DFT results

orthorhombic In(SH)S (space group Pmn2_1, #31)
functional: GGA-PBEsol
e_33,max: 1.30 C/m²
d_33,max: 50.1 pC/N
maximum longitudinal piezoelectric voltage coefficient: 204.4 mV m/N
maximum shear piezoelectric coefficient: 123.1 pC/N
maximum thickness-mode coupling k_t² for longitudinal bulk acoustic waves: 16.8 %
minimum principal strain per unit electric field along the polar axis: -48.4 pC/N

orthorhombic PdPt2RhO6 (space group Cmmm, #65)
functional: HSE
computed E_g (direct): 1.26 eV

beta-Li3Sb, ε_biax = +1.6% in the (001) plane, all other strains zero
functional: GGA-PBEsol
electron effective mass: 0.36 m_e

tetragonal YbGa3 (space group I4/mmm, #139)
functional: r²SCAN
enthalpy of formation: -0.35 eV atom⁻¹

monoclinic ordered W0.5Mo0.5S1.5Se0.5 (space group Pm, #6), ultrathin sheet, number of layers: 2
functional: PBE+D3(BJ)
cleaving energy: 0.58 J/m²

orthorhombic BiInO3 (space group Pna2_1, #33)
functional: r²SCAN+rVV10
theoretical density: 8.87 g cm⁻³
energy above the convex hull of competing phases: 20 meV atom⁻¹
E_coh: 4.36 eV atom⁻¹

KIrB (space group P4/nmm)
functional: GGA-PBEsol
atomic volume: 25.7 A^3/atom

monoclinic Ta2O3BrCl3 (space group Cm, #8)
functional: r²SCAN+D4
static dielectric constant κ: 25.2